{"compound": "tetragonal Hf2ZrGeO8", "space_group": "No. 82", "method": "PBEsol0", "conventional cell volume (Z = 2) [Å³]": 253.8}
{"compound": "rock-salt TaC", "space_group": "Fm-3m", "method": "MACE-MPA-0 (machine-learned potential)", "cell volume (8 atoms) [Å³]": 89.30}